* amorphous Te65Sb19As9Se7: r2SCAN+rVV10 (remark: a learned potential made the glass) phonon entropy at 300 K 6.00 k_B per atom, zero-point energy 17.7 meV atom⁻¹
* cubic Cs4NaMn3Br12 (Im-3m, #229): r2SCAN+U+rVV10 ΔE_hull 18 meV atom⁻¹, Fermi-level density of states 0.26 per eV per atom, bare Sommerfeld coefficient 12.4 mJ/(mol K²), density ρ 4.44 g/cm3